Computed values

Task: estimate the r2SCAN + SOC result for C7H8AgN3O4 [#2].
Answer: spin-orbit-induced spin splitting in the valence band 0.00 meV, valence-band spin-splitting constant 0.00 eV Å, spin splitting of the conduction band 0.00 meV and linear spin-splitting coefficient of the conduction band 0.00 eV Å

Q: What does r2SCAN + SOC give for C11H9N3O [#2]?
A: The spin-orbit-induced spin splitting in the valence band is 0.00 meV, the valence-band spin-splitting constant is 0.00 eV Å, the spin splitting of the conduction band is 0.00 meV and the linear spin-splitting coefficient of the conduction band is 0.00 eV Å.

Task: estimate the r2SCAN + SOC result for La2As4O9 [#2].
Answer: spin-orbit-induced spin splitting in the valence band 0.00 meV, valence-band spin-splitting constant 0.00 eV Å, spin splitting of the conduction band 0.00 meV and linear spin-splitting coefficient of the conduction band 0.00 eV Å

Q: What does r2SCAN + SOC give for Sn3(PO4)F3 [#146]?
A: The spin-orbit-induced spin splitting in the valence band is 2 meV and the spin splitting of the conduction band is 51 meV.

Q: What does r2SCAN + SOC give for intermetallic Cs2RbAu3Bi2 [#166]?
A: The spin-orbit-induced spin splitting in the valence band is 0.00 meV, the valence-band spin-splitting constant is 0.00 eV Å, the spin splitting of the conduction band is 0.00 meV and the linear spin-splitting coefficient of the conduction band is 0.00 eV Å.

Q: What does r2SCAN + SOC give for SrPb2(BO3)2 [#147]?
A: The spin-orbit-induced spin splitting in the valence band is 0.00 meV, the valence-band spin-splitting constant is 0.00 eV Å, the spin splitting of the conduction band is 0.00 meV and the linear spin-splitting coefficient of the conduction band is 0.00 eV Å.

Q: What does r2SCAN + SOC give for InAsO4·H2O [#2]?
A: The spin-orbit-induced spin splitting in the valence band is 0.00 meV, the valence-band spin-splitting constant is 0.00 eV Å, the spin splitting of the conduction band is 0.00 meV and the linear spin-splitting coefficient of the conduction band is 0.00 eV Å.

Q: What does r2SCAN + SOC give for tetragonal scheelite LuNbO4?
A: The spin-orbit-induced spin splitting in the valence band is 0.00 meV, the valence-band spin-splitting constant is 0.00 eV Å, the spin splitting of the conduction band is 0.00 meV and the linear spin-splitting coefficient of the conduction band is 0.00 eV Å.